Calculated properties

r²SCAN+U gives KCr(C2O4)2·2H2O (C2/m) a TCW of -0.84 K.
r²SCAN+U+rVV10 gives Rb2KMnCl6 (P21/c) a computed E_gap of 0.57 eV.
r2SCAN gives Sc3IrSi3 (Pnma) a computed fundamental gap including spin–orbit effects of 0.00 eV.
r2SCAN predicts that FeAuO4 (I41md) has a Néel temperature of 406 K, a TMF of 591 K, a TCW of -589 K, a magnon band width of 68 meV, a speed of the fastest magnons of 27 km s⁻¹ and a lowest magnon velocity of 21 km s⁻¹.
r²SCAN+SOC gives electrons in In2GeTe4 (I-4) (remark: The undoped crystal's own electrons and holes change the coefficient by 10 μV/K or more up to 10¹⁸ per cm³ at 600 K and up to 10¹⁹ at 900 K, and the second set's often at heavier doping and lower temperature too. Those values hang on the gap, and on giving electrons and holes the same relaxation time. r2SCAN usually makes a gap too narrow. HSE06 gives these bands a gap of 0.99 eV) a maximum PF/τ at room temperature of 18 ×10¹⁰ W/(m K² s), a maximum PF/τ at 600 K of 45 ×10¹⁰ W/(m K² s) and a maximum PF/τ at 900 K of 67 ×10¹⁰ W/(m K² s).
r²SCAN+rVV10 with HSE06 band edges predicts that a F dopant on a Te site in Ca5MgTe6 (C2/m) (Wyckoff 4i, at 0.26 0 0.74 in direct coordinates) has a zero-phonon line energy E_ZPL for capture of a hole by the defect with charge 0 of 2.10 eV, a lattice reorganization energy λ (h⁺ capture, initial q = 0) of 0.71 eV, an average phonon energy for hole capture in charge state 0 of 23 meV, a Huang–Rhys factor S (lower bound, hole capture, q = 0) of 31.5, a classical energy barrier for hole capture by multiphonon emission at charge 0 of 0.68 eV and a vertical emission energy for radiative hole capture by the 0 state of 1.39 eV.
r2SCAN gives Mg2HfZrRh4 (P4/mmm) an incompressibility of 167 GPa.
MACE-MPA-0 (machine-learned potential) predicts that ZrPd3Au2 (Cmmm) (remark: without LO-TO splitting) has an ω_max(Γ) of 180 cm^-1.